Calculated properties

La$_{2}$Au$_{3}$Zn$_{4}$Ge [P$\bar{4}$m2] by r2SCAN => energy above the ground-state hull 50 meV/atom, E$_{coh}$ 3.38 eV/atom, D(E$_{F}$) 0.64 per eV per atom, unrenormalized Sommerfeld coefficient γ$_{0}$ 15.1 mJ/(mol K²), density 9.76 g/cm3, DFT+SOC formation energy -0.606 eV/atom
ordered Sr$_{0.5}$Ca$_{2.5}$Mg$_{2}$ [P4/mmm] by r2SCAN => energy above the ground-state hull 25 meV/atom, E$_{coh}$ 1.96 eV/atom, D(E$_{F}$) 0.90 per eV per atom, unrenormalized Sommerfeld coefficient γ$_{0}$ 10.55 mJ/(mol K²), density 1.83 g/cm3
Fe$_{4}$Pd$_{5}$Ag [P4/mmm] by r2SCAN => energy above the ground-state hull 14 meV/atom, E$_{coh}$ 4.31 eV/atom, D(E$_{F}$) 0.66 per eV per atom, unrenormalized Sommerfeld coefficient γ$_{0}$ 15.5 mJ/(mol K²), density 10.1 g/cm3
SrNiAuP [P4/nmm] by r2SCAN => energy above the ground-state hull 73 meV/atom, E$_{coh}$ 4.11 eV/atom, D(E$_{F}$) 0.49 per eV per atom, unrenormalized Sommerfeld coefficient γ$_{0}$ 4.64 mJ/(mol K²), density 7.77 g/cm3, DFT+SOC formation energy -0.801 eV/atom
La$_{2}$Rh$_{7}$P$_{4}$ [Pmn2$_{1}$] by r2SCAN => energy above the ground-state hull 0.0 meV/atom, E$_{coh}$ 5.67 eV/atom, D(E$_{F}$) 0.47 per eV per atom, unrenormalized Sommerfeld coefficient γ$_{0}$ 14.3 mJ/(mol K²), density 8.87 g/cm3
NiGaSb [F$\bar{4}$3m] by r2SCAN => energy above the ground-state hull 80 meV/atom, E$_{coh}$ 3.57 eV/atom, D(E$_{F}$) 0.34 per eV per atom, unrenormalized Sommerfeld coefficient γ$_{0}$ 2.37 mJ/(mol K²), density 7.85 g/cm3, DFT+SOC formation energy -0.225 eV/atom
Y$_{2}$MgCu$_{16}$ [R3m] by r2SCAN => energy above the ground-state hull 18 meV/atom, E$_{coh}$ 3.93 eV/atom, D(E$_{F}$) 0.45 per eV per atom, unrenormalized Sommerfeld coefficient γ$_{0}$ 19.9 mJ/(mol K²), density 7.77 g/cm3
Ni$_{7}$Ge [Fm$\bar{3}$m] by r2SCAN => energy above the ground-state hull 21 meV/atom, E$_{coh}$ 4.66 eV/atom, D(E$_{F}$) 0.85 per eV per atom, unrenormalized Sommerfeld coefficient γ$_{0}$ 16.00 mJ/(mol K²), density 9.28 g/cm3